DFT results

| Formula | Space group | Method | net magnetic moment excluding 4f moments [μB per formula unit] |
|---|---|---|---|
| Ho$_3$Co$_2$Ge$_4$ | C2/m | r²SCAN | 0.00 |